formula	space group	method	average Bader charge of Ca [e]	average Bader charge of In [e]	average Bader charge of Sn [e]
monoclinic Ca₄In₅Sn₂	#10	r²SCAN	1.30	-0.68	-0.89